Computed values

HSE03 predicts that Zr4SbC2As (P-6m2) has a cell volume per atom of 17.0 Å^3/atom.